First-principles data

Formula; Space group; Functional; Electron effective mass parallel to the layers [mₑ]; DOS effective mass md* of the conduction band [mₑ]; Effective density of states in the conduction band at 300 K [cm⁻³]; Spacing of the two lowest CBs [eV]; mh [mₑ]; in-plane hole effective mass [mₑ]
SrAl2Br8; P2/c; r2SCAN+rVV10; 0.36; 0.45; 7.6e+18; 0.62; 3.5; 2.8
SiAsH; Pm; r2SCAN+rVV10; 0.18; 0.40; 6.5e+18; 1.69; 0.74; 1.1
Li2Nb4O11; C2/m; r2SCAN+rVV10; 1.0; 3.1; 1.4e+20; 0.70; 5.6; 7.2